[r²SCAN+rVV10 with HSE06 band edges] cubic VN(100) contact on antiferroelectric PbZrO3(001) (remark: this method failed a lab check: a barrier's change between two metals on one substrate): φ_Bn = 0.452 eV, φ_Bp = 3.08 eV
[HSE06+SOC] Ge–In0.125Ga0.875As0.5625P0.4375 heterointerface on Ge(110) (remark: this method failed a lab check: barrier for electrons): band offset CBM(In0.125Ga0.875As0.5625P0.4375) − CBM(Ge) = 0.090 eV